Boltzmann equation in r2SCAN, with Ca's mass set to 10 gives CaAl4O7 (C2/c) (temperature: 600, mass of: Ca, mass: 10.0) an off-diagonal share of the phonon thermal conductivity at 600 K from r2SCAN Boltzmann transport with one atomic species assigned a different mass of 18.51 %, a 4-phonon to total scattering rate ratio τ_4ph⁻¹/τ_tot⁻¹ for heat-carrying modes with one element's mass rescaled (phonon BTE, r2SCAN, 600 K) of 13.4 %, a phonon mean free path at 50% cumulative lattice thermal conductivity at 600 K (BTE, r2SCAN, one element's mass changed) of 11.7 nm, a r2SCAN phonon thermal conductivity in the a direction at 600 K from Boltzmann transport theory with one element's mass artificially altered of 5.73 W m⁻¹ K⁻¹, a κ_L along b at 600 K (r2SCAN, phonon BTE, modified mass for one element) of 5.17 W m⁻¹ K⁻¹ and a c-axis lattice thermal conductivity at 600 K from the Boltzmann transport equation in r2SCAN with the atomic mass of one element altered of 7.94 W m⁻¹ K⁻¹.